Computed values

Q: What does r2SCAN+rVV10 shifted to the HSE06 gap give for Rb2VAs2 [Ibam]?
A: The static refractive index n(0) is 3.21, the ion-clamped dielectric constant is 10.3, the refractive index at 589 nm is 2.98, the double refraction at long wavelengths is 2.168, the optical birefringence at 589 nm is 1.213 and the optical absorption edge at 1 μm⁻¹ (direct transitions only) is 0.82 eV.